DFT results

Q: What does r2SCAN+rVV10 give for SiN0.075 glass (mass density 2.264 g cm⁻³) (remark: a learned potential made the glass)?
A: The Cahill-Pohl minimum thermal conductivity at 300 K is 1.0 W/(m K), the Cahill-Pohl minimum thermal conductivity at high temperature is 1.3 W/(m K), the longitudinal speed of sound is 7.69 km/s and the transverse speed of sound is 4.54 km/s.

Task: estimate the r2SCAN+rVV10 result for Zn-Si-Sn-O glass (cation ratio Zn:Si:Sn = 57:22:21) (remark: a learned potential made the glass).
Answer: Cahill-Pohl minimum thermal conductivity at 300 K 0.98 W/(m K), Cahill-Pohl minimum thermal conductivity at high temperature 1.1 W/(m K), longitudinal speed of sound 5.31 km/s and transverse speed of sound 2.67 km/s

Task: estimate the r2SCAN+rVV10 result for amorphous Zn59In41 oxide (remark: a learned potential made the glass).
Answer: Cahill-Pohl minimum thermal conductivity at 300 K 0.90 W/(m K), Cahill-Pohl minimum thermal conductivity at high temperature 1.0 W/(m K), longitudinal speed of sound 5.06 km/s and transverse speed of sound 2.45 km/s

Task: estimate the r2SCAN+rVV10 result for amorphous Si75La11Ba8K6 oxide (remark: a learned potential made the glass).
Answer: Cahill-Pohl minimum thermal conductivity at 300 K 0.84 W/(m K), Cahill-Pohl minimum thermal conductivity at high temperature 0.92 W/(m K), longitudinal speed of sound 4.66 km/s and transverse speed of sound 2.67 km/s

Task: estimate the r2SCAN+rVV10 result for Ga-In-Si-Zn-O glass (cation ratio Ga:In:Si:Zn = 29:29:29:13) (remark: a learned potential made the glass).
Answer: Cahill-Pohl minimum thermal conductivity at 300 K 0.96 W/(m K), Cahill-Pohl minimum thermal conductivity at high temperature 1.1 W/(m K), longitudinal speed of sound 5.13 km/s and transverse speed of sound 2.66 km/s